At the DFT-r2SCAN level, CrTi2Se4 (C2/m) shows a log-log slope of magnetic moment versus volume of 0.28 and a bulk modulus B of 65.8 GPa.
At the DFT-r2SCAN level, Cs2TlGa3F12 (R-3m) shows an electron effective mass of 1.50 m_e.
At the r²SCAN+U level, Ba5Fe5In2(SO4)12 (P-1) shows a density ρ of 3.93 g/cm3 and an E_compound − E_competing phases of 36 meV per atom.
At the r²SCAN+rVV10 level, KPtPS4 (I4/mcm) shows a ΔE_hull of 29 meV per atom, a cohesive energy (E_coh) of 3.98 eV per atom, a density ρ of 3.53 g/cm3 and a formation energy E_f calculated with spin–orbit coupling (SOC) of -0.695 eV per atom.
At the optB86b-vdW level, Ba2Ga (C2/m) shows a ΔH_f of -0.26 eV per atom.
According to DFT-HSE06, AuInTe4 (C2/m) has a calculated E_g (with SOC) of 0.00 eV.
According to DFT-r2SCAN, AgCuHgSnTe4 (I-4) has an atomic volume of 32.0 Å^3/atom.
At the DFT-r2SCAN level, Hf2Zr3TaN6 (C2/m) shows a Bader partial charge averaged over Hf sites of 2.13 e, a Bader partial charge averaged over Zr sites of 1.91 e, a Bader partial charge averaged over Ta sites of 1.92 e and a Bader partial charge averaged over N sites of -1.98 e.
According to DFT-r2SCAN, Sc3Ir2Pd (P4/mmm) (remark: metallic, and in good metals electrons carry most of the heat) has a K/G of 2.40, a v_l of 4.86 km/s, a shear-wave speed c_s of 2.52 km/s, an average sound velocity of 2.82 km/s, a Debye temperature of 326 K and a minimum phonon thermal conductivity of 0.83 W m-1 K-1.
At the DFT-r2SCAN level, YTa2Fe2 (I4/mmm) shows a DOS(E_F) (with SOC) of 0.48 per eV per atom and a cohesive energy E_c including the spin-orbit interaction of 5.55 eV per atom.
At the r²SCAN+rVV10 with HSE06 band edges level, a Ra monovacancy in Ra2SrSe3 (P-3m1) shows a N_unpaired (q = +2) of 0.00, a N_unpaired (q = -1) of 1 and a N_unpaired (q = -2) of 0.00.
At the DFT-HSE06 level, Ra2NaAg3Si2S8 (P2) shows an onset energy of strong light absorption (abs. coeff. 10/μm) of 3.982 eV, a reflectance R at λ = 589 nm of 17.71 %, a RI at 589 nm of 2.453, a k at 589 nm of 0.000, a RI at 193 nm of 2.729 and a k at 193 nm of 1.479.
At the DFT-r2SCAN level, Y3CuAl3Sn2 (P-62m) shows a Bader partial charge averaged over Y sites of 1.55 e, a Bader partial charge averaged over Cu sites of -1.58 e, a Bader partial charge averaged over Al sites of 0.25 e and a Bader partial charge averaged over Sn sites of -1.91 e.
At the HSE06 + SOC level, holes in Sr3Ga2P4 (Pnnm) shows a maximum PF/τ at 300 K of 5.9 ×10¹⁰ W/(m K² s), a maximum PF/τ at 600 K of 14 ×10¹⁰ W/(m K² s) and a maximum PF/τ at 900 K of 23 ×10¹⁰ W/(m K² s).
According to r²SCAN+rVV10, Sc2GeTe4 (C2/m) has a F_vib including zero-point energy at 50 K of 21 meV per atom, a F_vib including zero-point energy at 100 K of 15 meV per atom, a F_vib including zero-point energy at 200 K of -12 meV per atom, a F_vib including zero-point energy at 298 K of -50 meV per atom, a F_vib including zero-point energy at 600 K of -212 meV per atom and a F_vib including zero-point energy at 1000 K of -486 meV per atom.
According to DFT-PBEsol, TiNbSiC (P-3m1) has an elastic tensor component C33 of 333.1 GPa, an elastic tensor component C44 of 167.9 GPa, a polycrystalline Poisson's ratio ν (Hill average) of 0.254, a v_L (polycrystal) of 7.781 km/s, a shear sound speed (polycrystalline) of 4.470 km/s and a Debye temperature from elastic constants of 626.5 K.
At the PBEsol+DMFT at 600 K with a fixed double counting, paramagnetic level, Y8CoRhPd6Sb8 (F-43m) (double counting: fixed, bands: pbesol, kelvin: 600) shows a DMFT bandgap E_g in the PM phase of 0.0 eV, a m*/m_band (DMFT) of 1.70, a coefficient of the T-linear electronic heat capacity per formula unit in DMFT of 53.9 mJ/(mol K²), a largest PM-state long-lived site magnetic moment along one axis calculated with DMFT of 0.94 μB and a maximum instantaneous local moment along a single axis (DMFT) of 1.49 μB.
At the r²SCAN+U level, Na6Mn2V4O15 (P2/c) shows a density ρ of 3.31 g/cm3.
According to r²SCAN+rVV10, RbAgCdSe2 (Cmme) has an electron occupation of the 4p subshell per rubidium atom of 6.0, a band center ε_4p − E_VBM of occupied Rb states of -10.96 eV, an electron occupation of the 4d subshell per silver atom of 9.8, a band center ε_4d − E_VBM of occupied Ag states of -3.53 eV, an electron occupation of the 4d subshell per cadmium atom of 10 and a band center ε_4d − E_VBM of occupied Cd states of -8.16 eV.
According to DFT-r2SCAN, Zr6Nb2O17 (C2) has a minimum niobium–oxygen bond distance d_min of 1.88 Å and a minimum zirconium–oxygen bond distance d_min of 2.01 Å.
At the DFT-r2SCAN level, pyrite-type SiN2 (uniaxially strained by +0.5% along [110]) shows a density ρ of 4.240 g/cm3, a nearest-neighbor distance averaged over all atoms of 1.613 Å, a minimum first-shell coordination distance d_min of Si of 1.892 Å, a d_max from Si to its first coordination shell of 1.899 Å and an average transverse strain of -0.051 %.
According to DFT-r2SCAN, BiPtRhIrO6 (P2/m) has an incompressibility of 221 GPa.
According to r²SCAN+rVV10, C12H20Cl8N2Ni3O2 (P-1) has a ΔE_hull of 107 meV per atom, a cohesive energy (E_coh) of 4.31 eV per atom and a density ρ of 2.08 g/cm3.
According to DFT-r2SCAN, Sc2RuZn4 (P4/nmm) has a Zn quadrupolar coupling magnitude of 12.7 MHz and a highest NQR transition frequency for Zn of 3.53 MHz.
At the DFT-r2SCAN level, Mg2RhHg2 (I4/mmm) shows an electron occupation of the 4d subshell per rhodium atom of 9.0, a DOS-weighted average of E − E_F over occupied Rh 4d states of -2.02 eV, an electron occupation of the 5d subshell per mercury atom of 10 and a DOS-weighted average of E − E_F over occupied Hg 5d states of -7.68 eV.
According to DFT-r2SCAN, ordered Hg0.2Cd0.8Te (R3m) has an electronic dielectric permittivity ε_el (r2SCAN meta-GGA) of 8.78.
According to DFT-r2SCAN, Sc4Ir5Ga (P4/mmm) has an ε_1 at 633 nm of -2.9 and an ε_2 at 633 nm of 16.
According to DFT-r2SCAN, diffusion of interstitial N in CdTe (cadmium telluride) (neutral charge state, unpaired electrons: 1) (remark: The search reached its limit of time before it had tried every likely hop, so a lower path is likelier than usual) has a migration barrier for 3D percolation of 0.88 eV.
According to r²SCAN+rVV10, Bi3SbAs4 (Pm-3m) has an unscreened Drude ħω_p of 2.78 eV, an energy of the lowest plasmon mode of 5.70 eV, a plasmonic quality factor −ε_1/ε_2 at 633 nm of 3.9, a solar absorptance α_s (opaque) of 8 %, a daylight transmission at 10 nm thickness of 13 % and a mean imaginary dielectric constant ε₂ due to interband transitions at wavelengths of 800 to 2500 nm of 220.
At the DFT-r2SCAN level, Eu2Ir2GeC (Immm) shows a plasma frequency of 3.28 eV, a v_F,rms of 3.97 ×10⁵ m/s, a λ × ρ_0 of 25.6 ×10⁻¹⁶ Ω m², a lowest Drude plasma frequency of 1.07 eV, an ω_p,max of 4.15 eV and a product of bulk resistivity and mean free path (ρ_0λ) along the optimal axis of 18.5 ×10⁻¹⁶ Ω m².
At the DFT-r2SCAN level, SrLaPt4 (F-43m) shows a mean Sr Bader volume of 16.2 Å3, a mean La Bader volume of 20.1 Å3 and a mean Pt Bader volume of 20.8 Å3.
According to DFT (LDA), Al3S4 (P-43m) has an incompressibility of 54 GPa.